{"compound": "WNi2Rh", "space_group": "Pnma", "method": "r²SCAN", "cell volume [Å³]": 199.5, "number of atoms in the cell": 16}
{"compound": "RbK2PtGe4", "space_group": "Pmmn", "method": "r2SCAN+rVV10", "conventional cell volume [Å³]": 469.8, "number of atoms in the cell": 16, "volume per atom [Å³]": 29.36}
{"compound": "InAl3As4", "space_group": "P-43m", "method": "MACE-MPA-0 (machine-learned potential)", "unit-cell volume [Å³]": 198.0, "number of atoms in the cell": 8}
{"compound": "Ge2SiC", "space_group": "P-4m2", "method": "PBEsol", "conventional cell volume (4 atoms) [Å³]": 65.07, "volume per atom [Å³]": 16.27}
{"compound": "Fe (iron)", "space_group": "Fm-3m", "method": "PW91", "remark": "doubtful", "volume of the unit cell [Å³]": 41.01, "number of atoms in the cell": 4}
{"compound": "PtSi2", "space_group": "Fm-3m", "method": "SevenNet-l3i5 (machine-learned potential)", "volume of the unit cell [Å³]": 193.8, "number of atoms in the cell": 12}
{"compound": "TiInB", "space_group": "P-3m1", "method": "r²SCAN", "cell volume V (Z = 2) [Å³]": 88.08}
{"compound": "NbVO5", "space_group": "P21/m", "method": "r²SCAN", "unit cell volume [Å³]": 183.3, "number of atoms in the cell": 14}